## Sr2LaRuO6 in P-1
PBEsol+DMFT results
remark: not the ground state
maximum dynamically screened moment of a d shell in the paramagnetic state: 2.432 μ_B
largest instantaneous d-shell magnetic moment: 2.735 μ_B

## Fe2TlTe3 in No. 63, parallel spin configuration
r²SCAN results
net magnetic moment μ: 1.0 μB per atom

## PrNiIn in No. 189
r²SCAN results
vibrational Helmholtz energy A_vib at 50 K: 19 meV/atom
vibrational Helmholtz energy A_vib at 100 K: 13 meV/atom
vibrational Helmholtz energy A_vib at 200 K: -15 meV/atom
vibrational Helmholtz energy A_vib at 298 K: -54 meV/atom
vibrational Helmholtz energy A_vib at 600 K: -218 meV/atom
vibrational Helmholtz energy A_vib at 1000 K: -497 meV/atom

## amorphous 86GeO2–14TiO2 (mol%)
r²SCAN+rVV10 results
remark: a learned potential made the glass
average Ge Born effective charge Z*: 3.39 e
average O Born effective charge Z*: -1.74 e
average Ti Born effective charge Z*: 4.07 e

## CdZnS2 in Pmc21, Cd on Zn's site, in the growth that favours it most
r²SCAN with HSE06 band edges results
formation energy ΔE_f with the Fermi level at the center of the bandgap: 0.06 eV

## BaAgSF in No. 129, La replacing Ba (LaBa), under the most favorable growth conditions for the defect
r²SCAN with HSE06 band edges results
remark: further charges may be stable
energy of formation for net charge +1 with the electron chemical potential at the VBM: -0.88 eV
energy of formation for net charge -1 with the electron chemical potential at the VBM: 4.31 eV

## NdGaGe2O7 in P21/c
r²SCAN results
closest Ge–O contact distance: 1.71 Å
closest Ga–O contact distance: 1.85 Å
closest Nd–O contact distance: 2.37 Å

## Hf2TiPt4Sb4 in I-42m
r²SCAN results
c_v at 298 K: 0.157 J g⁻¹ K⁻¹

## Pa8HfS17 in C2/m
r²SCAN results
closest Hf–S contact distance: 2.45 Å
closest Pa–S contact distance: 2.73 Å

## Si2AsNO in No. 4
HSE results
remark: doubtful: the cell and its end members may not have kept one structure
mixing energy relative to Si2N2O and Si2As2O in the Cmc21 structure: 172.2 meV/atom

## PtCdBi in No. 216
r²SCAN results
enthalpy of formation: -0.3 eV/atom

## hexagonal NbB2(10-11) on a fcc Cu(100) substrate, coincidence cell 3
r²SCAN+rVV10 results
W_sep: 2.93 J/m²
shortest interatomic distance across the interface: 2.01 Å
work function difference (film minus the substrate): -0.186 eV

## VAgP2S6 homobilayer
r²SCAN+rVV10 results
remark: this method failed a lab check: work of separation
work of separation W_sep: 0.253 J/m²

## HfSi2O6 in No. 15, n-type conduction
r²SCAN + SOC results
remark: The electrons are so heavy that they may hop rather than move in bands, which the calculation assumes
S at carrier concentration 1e+18 cm⁻³ and T = 600 K: -811 μV/K
S at carrier concentration 1e+19 cm⁻³ and T = 600 K: -613 μV/K
S at carrier concentration 1e+20 cm⁻³ and T = 600 K: -414 μV/K
S at carrier concentration 1e+21 cm⁻³ and T = 600 K: -215 μV/K

## AgIn2AsTe2 in No. 119, (100) face, outermost layer AgIn2AsTe2, subsurface AgIn2AsTe2
r²SCAN+rVV10 results
displacement of surface silver atoms away from the middle of the slab: -0.58 Å
displacement of surface arsenic atoms away from the middle of the slab: 0.15 Å

## TlH3Cl6 in R3m
r²SCAN+rVV10 results
closest H–Cl contact distance: 1.29 Å
closest Tl–Cl contact distance: 2.63 Å

## a-Ge21Si15Te64
r²SCAN+D3 results
remark: a learned potential made the glass
calculated band gap (tail states excluded): 1.080 eV

## Sr2PbTiO6 in P4mm
MACE-MPA-0 (machine-learned potential) results
remark: doubtful: it relaxed to a cell whose proportions differ from the given one's by over 8%; without LO-TO splitting
ω_max(Γ): 801 cm-1

## La3Au2In3 in No. 189
r²SCAN results
enthalpy of formation: -0.8 eV/atom

## CaMgGeCl6 in P42nm
r²SCAN+rVV10 shifted to the HSE06 gap results
lowest photon energy with direct absorption coefficient α_dir ≥ 1 μm⁻¹: 4.78 eV
calculated onset–gap separation (E_onset − E_gap): 0.03 eV
lowest photon energy with direct absorption coefficient α_dir ≥ 10 μm⁻¹: 4.78 eV
589 nm absorption coefficient due to k-conserving transitions: 0.00 per μm
ideal solar cell efficiency η (thickness L = 0.5 μm, direct absorption): 0.0 %

## Mg2SnPbPAs3 in No. 1
HSE results
remark: without LO-TO splitting
ω_max(Γ): 339 cm-1

## PbMg16Cd7Te8Se16 in Pm
HSEsol results
net magnetic moment μ: 0.0 μB per atom

## K3TlFe2Cl9 in No. 8
r²SCAN+U+rVV10 results
cell volume per atom: 27 Å3/atom

## tungsten diselenide in No. 186, holes
HSE06 + SOC results
S at carrier concentration 1e+18 cm⁻³ and T = 600 K: 619 μV/K
S at carrier concentration 1e+19 cm⁻³ and T = 600 K: 421 μV/K
S at carrier concentration 1e+20 cm⁻³ and T = 600 K: 231 μV/K
S at carrier concentration 1e+21 cm⁻³ and T = 600 K: 66 μV/K

## SrPtZnGe2 in I-4m2
r²SCAN results
Sr-4d N(E_F) per eV per Sr atom: 0.30
Pt-5d N(E_F) per eV per Pt atom: 0.33
Zn-3d N(E_F) per eV per Zn atom: 0.016
Ge-4s N(E_F) per eV per Ge atom: 0.045
Ge-4p N(E_F) per eV per Ge atom: 0.37

## BiPtTeO6 in No. 163
r²SCAN results
cell volume per atom: 14 Å3/atom

## C6H2N2S2 in No. 2
r²SCAN+rVV10 results
closest C–H contact distance: 1.08 Å
closest C–N contact distance: 1.16 Å
d_NN(C–C): 1.34 Å
closest C–S contact distance: 1.71 Å

## Fe6Ge2N in P4/mmm
r²SCAN results
optical reflectivity R at 450 nm: 54 %
optical reflectivity R at 550 nm: 54 %
optical reflectivity R at 633 nm: 58 %
optical reflectivity R at 650 nm: 58 %

## La2Ni9Ge in No. 65
r²SCAN results
Drude plasma frequency: 2.77 eV
√⟨v_F²⟩: 2.48 ×10⁵ m/s
product of resistivity and mean free path: 17.9 ×10⁻¹⁶ Ω m²
min. plasma freq.: 2.57 eV
highest plasma frequency ω_p in any direction: 3.02 eV
best-axis ρλ: 14.9 ×10⁻¹⁶ Ω m²

## NaCa2OsO6 in No. 14
r²SCAN results
magnitude of the Ca quadrupole coupling constant: 2.59 MHz
highest Ca NQR frequency: 0.504 MHz

## C4H4CdN4O6 in P21/c, (001) surface, ending in H (out of HO) over H (out of HN), N, C, N, CH (out of CHO), C, H, C, C, H, C, CHO, N, O, C, N, HN, HO, O, N, Cd, O, 2 O, O, Cd, N, O, HO, HN, N, C, O, N and CHO, from the bulk band edges
HSE results
E_vac − E_VBM: 7.5 eV

## Hf4Rh3Zn in No. 139, (100) face, 11.6 Å thick film
r²SCAN+SOC results
remark: doubtful: it includes the strain energy of another functional's geometry
surface formation energy: 1.6 J/m²